{"compound": "CaRh2GeSi", "space_group": "I4mm", "method": "r²SCAN", "mean interband ε2 from 800 to 2500 nm": 23}
{"compound": "ScWC2", "space_group": "P63/mmc", "method": "r²SCAN", "mean interband ε2 from 800 to 2500 nm": 12}
{"compound": "LaScZn2Al2", "space_group": "P-3m1", "method": "r²SCAN", "mean interband ε2 from 800 to 2500 nm": 22}
{"compound": "V2Ru", "space_group": "I4/mmm", "method": "r²SCAN", "mean interband ε2 from 800 to 2500 nm": 34}
{"compound": "Zr4GaN2", "space_group": "Cmcm", "method": "r²SCAN", "mean interband ε2 from 800 to 2500 nm": 31}
{"compound": "AcAmN2", "space_group": "R-3m", "method": "r²SCAN", "mean interband ε2 from 800 to 2500 nm": 10}
{"compound": "ScNb5Ru6", "space_group": "P2/m", "method": "r²SCAN", "mean interband ε2 from 800 to 2500 nm": 40}
{"compound": "Nb2Ge", "space_group": "Pnma", "method": "r²SCAN", "mean interband ε2 from 800 to 2500 nm": 41}
{"compound": "MgPd7As2", "space_group": "I4/mmm", "method": "r²SCAN", "mean interband ε2 from 800 to 2500 nm": 37}
{"compound": "Hf2NiZn", "space_group": "P4/mmm", "method": "r²SCAN", "mean interband ε2 from 800 to 2500 nm": 36}
{"compound": "RuPd2Pt", "space_group": "P4mm", "method": "r²SCAN", "mean interband ε2 from 800 to 2500 nm": 95}
{"compound": "TaPt8", "space_group": "I4/mmm", "method": "r²SCAN", "mean interband ε2 from 800 to 2500 nm": 49}